CsBrF6 (R-3m)
functional: DFT-HSE06
volume of the unit cell (hexagonal axes): 477.2 Å³
number of formula units Z: 3

Sr2ZnO2I2 (P-3m1)
functional: r2SCAN+rVV10
volume of the unit cell (Z = 1): 200.1 Å³

Ba2Al2GeSi (Pmm2)
functional: DFT-r2SCAN
volume of the unit cell: 169.0 Å³
number of atoms in the cell: 6

CsMo4O4(P3O10)(P2O7)2 (P-1)
functional: r2SCAN+U
volume of the unit cell (80 atoms): 1214 Å³

LiIrSe2 (P-3m1)
functional: GAM
volume of the unit cell (4 atoms): 76.93 Å³

LuGeNO2 (Imma)
functional: DFT-PBEsol
volume of the unit cell (20 atoms): 210.9 Å³

CuSn8Sb (C222)
functional: DFT-PBE
volume of the unit cell (Z = 2): 559.5 Å³

MnFeN2 (I-42d)
functional: DFT-r2SCAN
volume of the unit cell: 172.5 Å³
number of atoms in the cell: 16

Ce15B8N25 (R-3c)
functional: revPBE+D3
volume of the unit cell (hexagonal axes, Z = 6): 3499 Å³

epsilon-Cu3Sn (Pmmn)
functional: vdW-DF2
remark: doubtful: it relaxed to a cell whose proportions differ from the given one's by over 8%
volume of the unit cell (8 atoms): 134.8 Å³

TiFeRu2 (Fm-3m)
functional: DFT-PBE
volume of the unit cell: 222.7 Å³
number of formula units Z: 4
volume per atom: 13.92 Å³

Zr2AgZn (P4/mmm)
functional: HSE12s
volume of the unit cell: 77.62 Å³
number of formula units Z: 1
volume per atom: 19.40 Å³